{"formula": "Hg3ZnS4", "sg": "I-42m", "xc": "GAM", "volume of the conventional unit cell (16 atoms) [Å³]": 416.5, "volume per atom [Å³]": 26.03}
{"formula": "LuLiS2", "sg": "R-3m", "xc": "r²SCAN", "conventional cell volume (hexagonal axes, Z = 3) [Å³]": 232.8}
{"formula": "HgKRbP", "sg": "P6_3mc", "xc": "r²SCAN", "unit-cell volume [Å³]": 251.5, "number of formula units Z": 2}
{"formula": "Ga3AlN4", "sg": "Pmn21", "xc": "r²SCAN", "conventional cell volume [Å³]": 178.1, "number of atoms in the cell": 16}
{"formula": "Pt2Pd5Mn", "sg": "Pbam", "xc": "r²SCAN", "cell volume (16 atoms) [Å³]": 238.9}
{"formula": "Zn3Cd2S5", "sg": "R3m", "xc": "Stillinger-Weber (force field)", "volume of the conventional unit cell (hexagonal axes) [Å³]": 650.1, "number of formula units Z": 3}
{"formula": "Li2SnSe3", "sg": "Imm2", "xc": "PBEsol", "volume of the conventional unit cell (12 atoms) [Å³]": 300.6}
{"formula": "ZnAg2Mg3Y3", "sg": "P-62m", "xc": "r²SCAN", "volume of the conventional unit cell (9 atoms) [Å³]": 208.9, "volume per atom [Å³]": 23.21}
{"formula": "MoRhO4", "sg": "Cmmm", "xc": "r2SCAN+U", "volume of the unit cell [Å³]": 130.3, "number of atoms in the cell": 12, "volume per atom [Å³]": 10.86}
{"formula": "A15 RuCr3", "xc": "PET-OMat-S (machine-learned potential)", "unit cell volume [Å³]": 98.96, "number of formula units Z": 2}
{"formula": "MnGeO3", "sg": "Pmma", "xc": "r2SCAN+U", "unit cell volume (Z = 2) [Å³]": 102.9, "volume per atom [Å³]": 10.29}
{"formula": "La3Te4", "sg": "I-43d", "xc": "RPBE", "unit cell volume (Z = 4) [Å³]": 939.7, "volume per atom [Å³]": 33.56}
{"formula": "Hf2Pb3O7", "sg": "I4/mmm", "xc": "PBEsol", "cell volume V (Z = 2) [Å³]": 353.8}
{"formula": "Ga4AlN3As2", "sg": "Imm2", "xc": "r²SCAN", "unit cell volume [Å³]": 297.4, "number of atoms in the cell": 20, "volume per atom [Å³]": 14.87}
{"formula": "VCu3O4", "sg": "I-42m", "xc": "HSE06+D3", "cell volume V [Å³]": 182.9, "number of atoms in the cell": 16}
{"formula": "Cu2CeLaSi2", "sg": "P-3m1", "xc": "optB86b-vdW+U", "cell volume [Å³]": 121.9, "number of atoms in the cell": 6, "volume per atom [Å³]": 20.32}